Simulation summary

According to SevenNet-0 (machine-learned potential), half-Heusler MgCuBi (F4̄3m) has a unit-cell volume of 269.3 Å³ and a number of atoms in the cell of 12. At the HSE level, ordered Ba₀.₅Sr₀.₅SnGeSbAs (P4₂) shows a unit-cell volume of 613.8 Å³, a number of atoms in the cell of 20 and a volume per atom of 30.69 Å³.